compound, symmetry, system, method, remark, result
BaDy2PdO5, No. 127, electron self-trapping, r2SCAN meta-GGA, -, E_trap 0.88 eV; energy level below the conduction band minimum 1.86 eV; distortion energy E_dist 0.98 eV; hopping activation energy E_a 0.40 eV
Ti2Cd, No. 139, -, r2SCAN meta-GGA, -, crystallographic density D_x 6.34 g/cm³; decomposition energy (negative if stable) -26 meV atom⁻¹; cohesive energy E_c 3.56 eV atom⁻¹; Fermi-level density of states 0.56 per eV per atom
AgTa(PO4)2, No. 12, O 1s photoelectron line, HSE06 hybrid DFT, -, binding energy E_B (E_VBM = 0) 529.03 eV
CsPb2MoF8, No. 2, -, r2SCAN+U, -, magnitude of the Mo spin magnetic moment with spin-orbit coupling 1.75 μB
tin ditelluride, No. 164, -, rev-vdW-DF2, -, DOS near E_F (about ±0.4 eV) 0.603 states/eV per atom
Nb2Ni, I4/mcm, +0.8% biaxial strain in the (100) plane, DFT (PBEsol), -, minimum optical phonon frequency ω_min at the Γ point (imaginary modes negative) 92.27 cm^-1
Ga2Al5As2Sb5, No. 160, +2.4% strain applied along the [0001] axis, DFT-LDA, -, energy difference ΔE with respect to the unstrained lattice 4.929 meV atom⁻¹; longitudinal stress in uniaxial tension (+) or compression (−) 2.475 GPa
Ca2YRuO6, No. 7, -, time-dependent r2SCAN, -, energy loss at the strongest EEL peak by time-dependent density functional theory 37.0 eV
1L ZrS2/Au(110), -, -, r2SCAN+rVV10 with HSE06 band edges, "this method failed a lab check: a barrier's change between two contacts, against spectra", E_c − E_F at the interface 0.327 eV; E_F − E_v at the interface 1.659 eV
Cs2MgCl4, I4/mmm, "(100) surface, 12.6 Å film", PET-MAD-S 1.6 (machine-learned potential), -, specific surface energy 0.24 J m⁻²
baddeleyite (zirconium oxide), -, H interstitial complexed with an O interstitial, r2SCAN meta-GGA, -, ε(+/-) − E_v 1.29 eV; ε(-/3-) − E_v 3.80 eV
PbPdSe2O6, No. 15, in the unit cell of BaPdSe2O6, r2SCAN meta-GGA, -, m_e* 1.63 m0
CuInGa, No. 129, -, r2SCAN meta-GGA, -, reflectivity at 450 nm 83 %; reflectivity at 550 nm 79 %; reflectivity at 633 nm 67 %; reflectivity at 650 nm 64 %
Cd3ZnSe4, No. 215, -, "derived from AMSET without the carriers' screening of phonons (r2SCAN's bands fitted to HSE06's, with spin-orbit coupling), and from the phonons' Boltzmann equation (r2SCAN+rVV10)", -, peak p-type ZT at 900 K with the lattice thermal conductivity scaled from 300 K 0.63
Cd6S5Te, No. 146, -0.5% strain applied along the [1-100] axis, HSE06 hybrid DFT, -, computed smallest direct gap 1.882 eV; m_h* (harmonic average over directions) 0.405 m0; energy difference ΔE with respect to the unstrained lattice 0.149 meV atom⁻¹; longitudinal stress in uniaxial tension (+) or compression (−) -0.251 GPa
BiSbV2O8, P2, +4.5% biaxial strain in the (100) plane, DFT-LDA, -, volume 15.1 Å^3/atom
YPdPtSn, No. 216, -, r2SCAN meta-GGA, -, electronic density of states at the Fermi level N(E_F) 0.44 per eV per atom
BaPb4Cl10, No. 166, -, r2SCAN+rVV10, -, volume 28.9 Å^3/atom
In4GaSn, C2/m, -, r2SCAN meta-GGA, -, mean In Bader volume 26.8 Å^3; mean Ga Bader volume 20.3 Å^3; mean Sn Bader volume 31.5 Å^3
MnPt5Cu4, No. 51, -, r2SCAN meta-GGA, elastically unstable, crystallographic density D_x 15.6 g/cm³
Y2Pd3Ag2, No. 12, -, r2SCAN meta-GGA, -, principal component of the electric field gradient at the yttrium site 2.78 ×10²¹ V/m²; electric field gradient asymmetry η at the yttrium nucleus 0.09; principal component of the electric field gradient at the silver site -3.34 ×10²¹ V/m²; electric field gradient asymmetry η at the silver nucleus 0.01
Sn3GeTe4, No. 69, -, DFT (PBEsol), -, crystallographic density D_x 6.585 g/cm³; average nearest-neighbor distance ⟨d_NN⟩ 3.057 Å
HgIBr, Cmc21, -, r2SCAN+rVV10, -, Bader partial charge averaged over Hg sites 0.57 e; Bader partial charge averaged over I sites -0.19 e; Bader partial charge averaged over Br sites -0.39 e
Sn2NiF6, No. 147, -, HSE06 hybrid DFT, -, volume 16.0 Å^3/atom
Rb2K3TeO6, No. 12, -, HSE06 hybrid DFT, -, largest unsigned sphere-projected magnetic moment among oxygen sites 0.23 μB
NaGaO2, I-42d, "(110) surface, 7.3 Å film", MS1, doubtful: it includes the strain energy of another functional's geometry, specific surface energy 1.12 J m⁻²
Li3Ca2OsO6, No. 12, -, r2SCAN meta-GGA, -, site-averaged Os spin moment (incl. induced contributions) 3 μB
Mg4PdIn3, No. 123, -, r2SCAN meta-GGA, -, unscreened Drude plasma energy 7.70 eV; lowest bare plasma energy over all polarisations 6.51 eV; first (lowest) plasmon energy 11.73 eV; LSPR quality factor −ε′/ε″ (λ = 633 nm) 1.5; percentage of solar radiation absorbed by an opaque slab 17 %; visible light transmittance of a 10 nm film 20 %
Na3MnTi2S6, No. 2, -, r2SCAN meta-GGA, -, convex hull distance ΔE_hull 0.0 meV atom⁻¹; cohesive energy E_c 4.27 eV atom⁻¹; crystallographic density D_x 3.05 g/cm³
cupric phosphate, No. 2, -, r2SCAN and HSE06, -, highest LO frequency of the IR-active modes 1204 cm^-1
titanium(I) fluoride, -, "O at the F position in a sheet, site fraction 1/18", HSE06 hybrid DFT, doubtful, workfunction 4.42 eV
Mg3CrN4, No. 31, mobile holes (h⁺), HSE06 with spin–orbit coupling, -, absolute Seebeck coefficient S(T = 900 K) at doping level N = 1e+18 cm⁻³ 819 μV/K; absolute Seebeck coefficient S(T = 900 K) at doping level N = 1e+19 cm⁻³ 620 μV/K; absolute Seebeck coefficient S(T = 900 K) at doping level N = 1e+20 cm⁻³ 423 μV/K; absolute Seebeck coefficient S(T = 900 K) at doping level N = 1e+21 cm⁻³ 232 μV/K